alpha-Cr by r²SCAN => effective isotropic Young modulus Y 265 GPa, aggregate Poisson's ratio 0.0822, second-order elastic constant C11 304 GPa, second-order elastic constant C12 6.6 GPa, second-order elastic constant C13 6.6 GPa, second-order elastic constant C33 304 GPa; vs experiment: Young's modulus 279 GPa (300 K, bulk), Poisson's ratio 0.21 (bcc), C11 350 GPa (single crystal, 293 K), C12 66 GPa (single crystal)